Ni8P2S (space group C2/m) by DFT-r2SCAN → resistivity times mean free path along worst axis 17.1 ×10⁻¹⁶ Ω m²
Hf2V3Mo (space group R-3m) by DFT-r2SCAN → resistivity times mean free path along worst axis 12.4 ×10⁻¹⁶ Ω m², spin polarisation of current 2 %
ScCo2Ni4 (space group I4/mmm) by DFT-r2SCAN → resistivity times mean free path along worst axis 11.5 ×10⁻¹⁶ Ω m², spin polarisation of current 29 %
YNi8In3 (space group R3m) by DFT-r2SCAN → resistivity times mean free path along worst axis 16.6 ×10⁻¹⁶ Ω m²
Sr2AuGe (space group P4/mmm) by DFT-r2SCAN → resistivity times mean free path along worst axis 27.5 ×10⁻¹⁶ Ω m²
Ta4Nb3Cr (space group P4/mmm) by DFT-r2SCAN → resistivity times mean free path along worst axis 16.3 ×10⁻¹⁶ Ω m²
Sc4V2Al3C3 (space group C2/c) by DFT-r2SCAN → resistivity times mean free path along worst axis 60.6 ×10⁻¹⁶ Ω m²
Sc8MgIr2 (space group C2/m) by DFT-r2SCAN → resistivity times mean free path along worst axis 55.0 ×10⁻¹⁶ Ω m²
Mg2MnAl3S8 (space group R-3m) by DFT-r2SCAN → resistivity times mean free path along worst axis 152 ×10⁻¹⁶ Ω m², spin polarisation of current 100 %
LaPd4Zn8 (space group I4/mmm) by DFT-r2SCAN → resistivity times mean free path along worst axis 22.6 ×10⁻¹⁶ Ω m²
Sc2Ru (space group I4/mmm) by DFT-r2SCAN → resistivity times mean free path along worst axis 243 ×10⁻¹⁶ Ω m²
BaAg8Se6 (space group R-3) by r2SCAN+rVV10 → resistivity times mean free path along worst axis 116 ×10⁻¹⁶ Ω m²